Calculated properties

compound & space group & functional & result \\
\hline
calcium lanthanum aluminum oxide CaLaAl$_3$O$_7$ & Cmm2 & r²SCAN & longitudinal piezoelectric e constant maximised over direction 0.42 C/m2; maximum longitudinal piezoelectric strain coefficient 4.6 pC/N; largest piezoelectric shear constant d 12.3 pC/N; abs(d$_h$) 0.2 pC/N; maximum longitudinal g coefficient 40.7 mV m/N; maximum k_t² 0.7 % \\
C$_{14}$H$_{26}$NiO$_6$ & P-1 & r2SCAN+rVV10 & net magnetization 0.04 μB per atom \\
niobium telluride NbTe$_3$ & P2$_1$/m & r2SCAN+rVV10 & average atomic basin volume of niobium from Bader analysis 15.4 Å³; average atomic basin volume of tellurium from Bader analysis 31.3 Å³ \\
RbCuCrTe$_2$S & P2$_1$/m & r2SCAN+rVV10 & principal EFG component V$_{zz}$ at the S site -4.42 ×10²¹ V/m²; asymmetry parameter η of the S EFG tensor 0.16; S quadrupolar coupling constant C$_Q$ (absolute value) 7.41 MHz; position of the highest-frequency peak in the sulfur NQR spectrum 3.72 MHz \\